DFT results

Compound & Space group & Functional & Result \\
\hline
NaI & P6$_3$/mmc, #194 & DFT (r2SCAN) & unit cell volume 164.3 Å³; number of formula units Z 2 \\
BiZnAg & Cmcm, #63 & r2SCAN+rVV10 & unit cell volume 266.9 Å³; number of formula units Z 4; volume per atom 22.25 Å³ \\
Zn$_2$Hg$_3$Te$_5$ & R3m, #160 & GAM & unit cell volume (hexagonal axes) 1087 Å³; number of atoms in the cell 30 \\
Al$_3$CuTi$_5$ & P6$_3$/mcm, #193 & DFT (r2SCAN) & unit cell volume (Z = 2) 287.5 Å³ \\
NbNaO$_2$ & P6$_3$/mmc, #194 & DFT (PBEsol) & unit cell volume (Z = 2) 86.56 Å³; volume per atom 10.82 Å³ \\
gahnite (Al$_2$ZnO$_4$) & - & DFT (LDA) & unit cell volume (56 atoms) 516.9 Å³ \\
nadorite (PbSbO$_2$Cl) & - & hybrid DFT (HSE06) & unit cell volume 381.0 Å³; number of formula units Z 4; volume per atom 19.05 Å³ \\
anatase-type SnO$_2$ & - & DFT (PBEsol) & unit cell volume (Z = 4) 165.4 Å³ \\
AlRhTh & P$\bar{6}$2m, #189 & PET-MAD-S 1.6 (machine-learned potential) & unit cell volume (9 atoms) 185.8 Å³ \\
Al$_3$PO$_7$ & R3m, #160 & r2SCAN+D4 & unit cell volume (hexagonal axes) 331.9 Å³; number of atoms in the cell 33 \\
Sc$_3$MgO & Pm$\bar{3}$m, #221 & DFT (PBEsol) & unit cell volume 87.56 Å³; number of formula units Z 1; volume per atom 17.51 Å³ \\
K$_2$TeS$_3$ & Cc, #9 & DFT (PBEsol) & unit cell volume (24 atoms) 721.5 Å³ \\
Mg$_2$TaTi$_3$C$_2$ & P3m1, #156 & DFT (PBEsol) & unit cell volume 121.5 Å³; number of formula units Z 1 \\
La2TiFeO6 & Fm-3m & DFT (PBEsol) & unit cell volume (Z = 4) 475.4 Å³ \\
α-MoB$_2$ & - & DFT (PBEsol) & unit cell volume 25.84 Å³; number of formula units Z 1 \\
SnZrGe$_4$Si$_2$O$_{16}$ & Cm, #8 & MACE-MPA-0+D3(BJ) (machine-learned potential) & unit cell volume 473.3 Å³; number of atoms in the cell 48 \\